{"formula": "Ag2CdSiSe2S2", "sg": "Pc", "case": "temperature: 300", "xc": "r²SCAN", "Γ_4ph/Γ_total of heat-carrying phonons at 300 K (r2SCAN, BTE) [%]": 32.8}